[r2SCAN+U] AlWO4 in #12: cell volume = 237.8 Å³, number of formula units Z = 4